First-principles data

MgCd$_4$Se$_5$ (R3m), (0001) in-plane biaxial strain of -1.2%
functional: PET-OMAD-S (machine-learned potential)
min. optical phonon freq. at Γ (imag. as negative): 22.23 1/cm

CaMgSbH (P4/nmm)
functional: DFT-PBEsol
min. optical phonon freq. at Γ (imag. as negative): 91.37 1/cm

MgZn$_3$S$_2$Se$_2$ (Fmm2), same cell size and shape as MgCd$_3$S$_2$Se$_2$
functional: PET-OMat-S (machine-learned potential)
min. optical phonon freq. at Γ (imag. as negative): 66.48 1/cm

Mg$_2$Hg$_5$S$_7$ (R3m)
functional: DFT-PBEsol
min. optical phonon freq. at Γ (imag. as negative): 15.91 1/cm

RbPuCO$_5$ (P6$_3$/mmc)
functional: DFT-PBEsol
min. optical phonon freq. at Γ (imag. as negative): 39.53 1/cm

CF$_5$NS$_2$ (P$\bar{1}$)
functional: HSE06+D3(BJ)
min. optical phonon freq. at Γ (imag. as negative): 25.16 1/cm

NbFeCoSi (F-43m)
functional: MACE-MPA-0 (machine-learned potential)
min. optical phonon freq. at Γ (imag. as negative): 195.6 1/cm

Bi2O2S (P-3m1)
functional: AM05
min. optical phonon freq. at Γ (imag. as negative): 70.49 1/cm

Ag$_2$CdGeSe$_3$Te (Cm), (010) in-plane biaxial strain of +0.8%
functional: PET-OMat-S (machine-learned potential)
min. optical phonon freq. at Γ (imag. as negative): 28.58 1/cm

TaAs (I4$_1$md), uniaxial ε_[001] = +1.5%, ε$_⊥$ = 0
functional: DFT-PBEsol
min. optical phonon freq. at Γ (imag. as negative): 122.8 1/cm

GaAl3P2Sb2 (P-4m2), +1% uniaxial strain along [001]
functional: DFT-r2SCAN
min. optical phonon freq. at Γ (imag. as negative): 58.19 1/cm

YTaO$_4$ (P4/nbm)
functional: DFT-PBEsol
min. optical phonon freq. at Γ (imag. as negative): 39.86 1/cm
mean clamped-ion dielectric constant: 4.771
static refractive index n(0) averaged over directions: 2.184
signed birefringence (n$_ε$ − n$_ω$): 0.041

CuAlSn (F$\bar{4}$3m)
functional: PET-OMat-S (machine-learned potential)
min. optical phonon freq. at Γ (imag. as negative): 170.8 1/cm

Li$_4$HgN$_2$ (R$\bar{3}$m)
functional: SevenNet-0 (machine-learned potential)
min. optical phonon freq. at Γ (imag. as negative): 160.7 1/cm

Hf3ZrO (Pm-3m)
functional: MACE-MPA-0 (machine-learned potential)
min. optical phonon freq. at Γ (imag. as negative): 65.38 1/cm

white tin (Sn), uniaxial strain ∥ [001]: -0.5%
functional: DFT-HSE06
min. optical phonon freq. at Γ (imag. as negative): 46.78 1/cm

ZnGa$_2$Te$_4$ (P$\bar{4}$2m)
functional: DFT-PBEsol
min. optical phonon freq. at Γ (imag. as negative): 52.67 1/cm

AgSn$_2$Te$_3$ (Immm), uniaxial ε_[010] = +3%, ε$_⊥$ = 0
functional: DFT-HSE06
min. optical phonon freq. at Γ (imag. as negative): -42.92 1/cm

Be$_4$Te$_3$Se (Amm2), (010) biaxial strain, ε$_∥$ = +3%, ε$_⊥$ = 0
functional: DFT-r2SCAN
min. optical phonon freq. at Γ (imag. as negative): 36.47 1/cm

ZrO$_2$ (R$\bar{3}$m)
functional: rVV10
min. optical phonon freq. at Γ (imag. as negative): 27.16 1/cm

MgVPO$_2$F$_8$ (Cm)
functional: r²SCAN+D3(BJ)
min. optical phonon freq. at Γ (imag. as negative): 34.03 1/cm

CdPtSn (F$\bar{4}$3m)
functional: DFT-PBEsol
min. optical phonon freq. at Γ (imag. as negative): 135.6 1/cm
e-ph coupling constant: 0.369
mean free path of electrons at 300 K: 13.28 nm

NaCl$_2$ (I4/mmm)
functional: r²SCAN+D4
min. optical phonon freq. at Γ (imag. as negative): 26.98 1/cm
mean clamped-ion dielectric constant: 2.660
static refractive index n(0) averaged over directions: 1.631
signed birefringence (n$_ε$ − n$_ω$): 0.459

HfMnRu$_2$ (P4/mmm), same cell size and shape as NbMnRu$_2$
functional: DFT-PBEsol
min. optical phonon freq. at Γ (imag. as negative): 130.3 1/cm